Simulation summary

1. CsK3In6 in I4mm: LDA+SOC unit-cell volume 678.8 Å³, number of atoms in the cell 20, volume per atom 33.94 Å³
2. orthorhombic PdS2: rVV10 unit-cell volume 238.1 Å³, number of atoms in the cell 12
3. VMo2Si3C6 in P3m1: DFT-r2SCAN unit-cell volume (12 atoms) 135.3 Å³
4. KCu2CrCl8 in P-1: r2SCAN+U+rVV10 unit-cell volume 288.4 Å³, number of formula units Z 1, volume per atom 24.03 Å³
5. HfPt in P21/m: HSE12s unit-cell volume (Z = 2) 74.55 Å³
6. Y3RuAu2 in P4/mmm: DFT-r2SCAN unit-cell volume (6 atoms) 131.1 Å³, volume per atom 21.85 Å³
7. TiO2 in P3_121: GFN1-xTB (tight binding) unit-cell volume (9 atoms) 153.2 Å³
8. Ga8P7Sb in Cm: DFT-PBE unit-cell volume 699.7 Å³, number of formula units Z 2
9. BaSrIn4P4 in P2/m: PET-MAD-S 1.6 (machine-learned potential) unit-cell volume 273.0 Å³, number of formula units Z 1
10. LiRhS2 in P-3m1: DFT-PBEsol unit-cell volume (4 atoms) 61.22 Å³
11. MnAu4Mg3 in I4/mmm: SevenNet-0 (machine-learned potential) unit-cell volume (Z = 2) 281.0 Å³, volume per atom 17.56 Å³
12. SrPdHg2 in Cmcm: DFT-r2SCAN unit-cell volume (Z = 4) 383.7 Å³
13. TaTi3 in I4/mmm: EAM (force field) unit-cell volume 141.6 Å³, number of atoms in the cell 8
14. CaCdH in Cmcm: DFT-r2SCAN unit-cell volume 246.4 Å³, number of atoms in the cell 12
15. Li4Mg3In4Cl14 in Cmmm: r2SCAN+rVV10 unit-cell volume (Z = 2) 1118 Å³
16. CuAu-I-type Ga2SbAs: r2SCAN+D3(BJ) unit-cell volume 101.5 Å³, number of formula units Z 1
17. Ba2PdCu in R3m: DFT-r2SCAN unit-cell volume (hexagonal axes) 445.6 Å³, number of atoms in the cell 12, volume per atom 37.13 Å³
18. NaMgAuF6 in P312: SCAN unit-cell volume 116.8 Å³, number of formula units Z 1, volume per atom 12.98 Å³
19. K2Si2O5 in Cc: vdW-DF3-opt2 unit-cell volume 1636 Å³, number of formula units Z 12, volume per atom 15.15 Å³
20. GeMo2Te5 in P3m1: rev-vdW-DF2 unit-cell volume (Z = 1) 212.5 Å³
21. orthorhombic LaBa2Cu3O7: MACE-MPA-0 (machine-learned potential) unit-cell volume 185.3 Å³, number of formula units Z 1, volume per atom 14.26 Å³
22. CaBiSe3 in C2/m: r2SCAN+SOC unit-cell volume (Z = 4) 629.3 Å³, volume per atom 31.47 Å³
23. NaSn2As2 in R-3m: DFT (LDA) unit-cell volume (hexagonal axes, 15 atoms) 373.4 Å³, volume per atom 24.89 Å³
24. NiPtBi6 in C2/m: r2SCAN+rVV10 unit-cell volume (32 atoms) 909.8 Å³, volume per atom 28.43 Å³